First-principles data

r²SCAN+U predicts that MnFe<sub>3</sub>Cr<sub>2</sub>(PO<sub>4</sub>)<sub>6</sub> (P1) has a mean Bader basin volume (Mn) of 7.7 Å³, a mean Bader basin volume (Fe) of 7.5 Å³, a mean Bader basin volume (Cr) of 8.8 Å³, a mean Bader basin volume (P) of 2.8 Å³ and a mean Bader basin volume (O) of 14.7 Å³.

r²SCAN predicts that LaYSi<sub>3</sub> (Cmcm) has an elastic constant (C11) of 149 GPa, an elastic constant (C12) of 46.5 GPa, an elastic constant (C13) of 66.1 GPa, an elastic constant (C22) of 183 GPa, an elastic constant (C23) of 46.8 GPa and an elastic constant (C33) of 165 GPa.